{"formula": "CuMoO4 (copper molybdate)", "sg": "P2_1/c", "xc": "r2SCAN shifted to the HSE06 gap", "RI (λ = 589 nm, ⊥ ab plane)": 2.10, "index of refraction for b-polarized light (589 nm)": 2.14, "index of refraction for a-polarized light (589 nm)": 2.23}
{"formula": "Li2(O2)Br2", "sg": "C2/m", "xc": "r2SCAN+rVV10", "spacing between the uppermost valence band and the next one of like spin [eV]": 0.00}
{"formula": "CsAsF6 (cesium hexafluoroarsenate)", "sg": "R-3", "case": "n-type carriers", "xc": "r2SCAN with spin–orbit coupling", "thermopower S with 1e+18 carriers/cm³ at room temperature [μV K⁻¹]": -477, "thermopower S with 1e+19 carriers/cm³ at room temperature [μV K⁻¹]": -282, "thermopower S with 1e+20 carriers/cm³ at room temperature [μV K⁻¹]": -113, "thermopower S with 1e+21 carriers/cm³ at room temperature [μV K⁻¹]": -27}
{"formula": "Au-Zn compound Au2Zn3", "sg": "Fdd2", "xc": "DFT (r2SCAN)", "gold 5d density of states at the Fermi energy per eV per gold atom": 0.059, "zinc 3d density of states at the Fermi energy per eV per zinc atom": 0.005}
{"formula": "FeRhNbO6", "sg": "P42nm", "xc": "r2SCAN+U", "Vzz(Fe) [×10²¹ V/m²]": -2.70, "EFG asymmetry parameter η at the Fe site": 0.96, "Vzz(Rh) [×10²¹ V/m²]": -13.9, "EFG asymmetry parameter η at the Rh site": 0.13, "Vzz(Nb) [×10²¹ V/m²]": 4.68, "EFG asymmetry parameter η at the Nb site": 0.01}
{"formula": "Sc-Hf-Zr compound Sc2Hf2Zr", "sg": "R-3m", "case": "(10-11) facet, d_slab = 8.2 Å", "xc": "DFT (PBEsol)", "E_surf [J m-2]": 1.65}
{"formula": "calcium ferrite-type MgAl2O4", "sg": "Pnma", "case": "electrons", "xc": "r2SCAN with spin–orbit coupling", "thermopower S with 1e+18 carriers/cm³ at 600 K [μV K⁻¹]": -463, "thermopower S with 1e+19 carriers/cm³ at 600 K [μV K⁻¹]": -269, "thermopower S with 1e+20 carriers/cm³ at 600 K [μV K⁻¹]": -102}
{"formula": "cubic Ge(110)/cubic CdS(110) stack", "xc": "r2SCAN+rVV10", "remark": "this method missed its lab check", "CBO (Ge relative to CdS) [eV]": 0.47, "experiment": "the interface of Ge with CdS: conduction band offset 0 eV (in size, amorphous Ge on cleaved CdS, photoemission)"}